Calculated properties

Within hybrid DFT (HSE06), a nearest-neighbor V_{O}–Ta_{Zr} pair in monoclinic zirconium oxide in P21/c, #14 is found to have a transition level above valence band (0/-1) of 4.87 eV and a transition level above valence band (-1/-3) of 5.17 eV. The point defect S_{F} in rhombohedral yttrium oxide fluoride was studied in r2SCAN with HSE06 band edges (remark: further charges may be stable), where its transition level above valence band (+1/-1) equals 2.40 eV and its transition level below conduction band (+1/-1) equals 4.25 eV. Nb on Si's site in Zn2Si2AsP3 in C2 was studied in r2SCAN with HSE06 band edges, where its transition level above valence band (+1/0) equals 0.68 eV, its transition level below conduction band (+1/0) equals 1.21 eV, its transition level above valence band (0/-1) equals 1.45 eV and its transition level below conduction band (0/-1) equals 0.45 eV. The point defect S_{Al} in calcium aluminum sulfide (CaAl4S7) in Pmn21, #31 (Wyckoff position 4b at (0.12, 0.65, 0.22)) was studied in hybrid DFT (HSE06), where its transition level above valence band (+1/0) equals 1.65 eV, its transition level below conduction band (+1/0) equals 2.87 eV, its transition level above valence band (0/-1) equals 1.66 eV, its transition level below conduction band (0/-1) equals 2.86 eV, its transition level above valence band (-1/-3) equals 3.17 eV and its transition level below conduction band (-1/-3) equals 1.35 eV. Within hybrid DFT (HSE06), the point defect Ga_{W} in 2H-tungsten disulphide in P63/mmc, #194 (remark: further charges may be stable) is found to have a transition level above valence band (0/-1) of 0.50 eV. Within DD-RSH-CAM, the point defect V_{Ag} in silver cadmium indium sulfide (AgCdInS3) in Cm, #8 is found to have a transition level above valence band (+1/-1) of 0.48 eV and a transition level below conduction band (+1/-1) of 1.24 eV. The point defect S_{i} in AGS (AgGaS2) in Pna21, #33 was studied in DD-RSH-CAM, where its transition level above valence band (+1/0) equals 0.76 eV, its transition level below conduction band (+1/0) equals 2.18 eV, its transition level above valence band (0/-2) equals 2.70 eV and its transition level below conduction band (0/-2) equals 0.25 eV. Cl on S's site in GaS in P-6m2 (site 2i at 2/3 1/3 0.15) was studied in r2SCAN+rVV10 with HSE06 band edges, where its transition level above valence band (+1/0) equals 1.61 eV, its transition level below conduction band (+1/0) equals 0.78 eV, its transition level above valence band (0/-1) equals 1.69 eV and its transition level below conduction band (0/-1) equals 0.70 eV. The point defect Br_{Se} in zinc(II) selenide (ZnSe) was studied in hybrid DFT (HSE06), where its transition level above valence band (+1/0) equals 2.40 eV and its transition level below conduction band (+1/0) equals 0.02 eV. Within r2SCAN with HSE06 band edges, the point defect V_{As} in ordered AlAs0.5P0.5 in P-4m2, #115 (remark: further charges may be stable) is found to have a transition level above valence band (+3/+1) of 0.25 eV, a transition level below conduction band (+3/+1) of 1.67 eV, a transition level above valence band (+1/0) of 1.31 eV, a transition level below conduction band (+1/0) of 0.61 eV, a transition level above valence band (0/-1) of 1.42 eV and a transition level below conduction band (0/-1) of 0.50 eV. The point defect C_{Sb} in Al1 Cd1 S1 Sb1 in R3m, #160 was studied in r2SCAN+rVV10 with HSE06 band edges, where its transition level above valence band (0/-1) equals 0.05 eV and its transition level below conduction band (0/-1) equals 0.99 eV. Within DD-RSH-CAM, the point defect V_{Te} in O9 Te4 in R-3, #148 (18f site, fractional coordinates 0.02, 0.28, 0.58) (remark: further charges may be stable) is found to have a transition level above valence band (0/-2) of 2.67 eV, a transition level below conduction band (0/-2) of 1.78 eV, a transition level above valence band (-2/-4) of 2.84 eV and a transition level below conduction band (-2/-4) of 1.61 eV. Within DFT (r2SCAN), a nearest-neighbor Zr_{Sc}–Mg_{Sc} pair in cubic scandium(III) oxide is found to have a transition level above valence band (0/-2) of 4.58 eV. Within r2SCAN with HSE06 band edges, the point defect Hf_{Dy} in Dy1 P1 S4 in I41/acd, #142 (Wyckoff position 8a (0, 0.25, 0.38)) (remark: further charges may be stable; 4f levels left out) is found to have a transition level above valence band (+1/-1) of 2.37 eV and a transition level below conduction band (+1/-1) of 0.84 eV. The point defect H_{i} in ordered Mg0.75Hg0.25Se in Pmn21, #31 was studied in DD-RSH-CAM, where its transition level above valence band (+1/-1) equals 2.60 eV and its transition level below conduction band (+1/-1) equals 0.69 eV. The point defect V_{Nd} in neodymium erbium sulfide (NdEr3S6) in P21/m, #11 was studied in hybrid DFT (HSE06) (remark: 4f levels left out), where its transition level above valence band (-1/-3) equals 1.04 eV and its transition level below conduction band (-1/-3) equals 0.76 eV.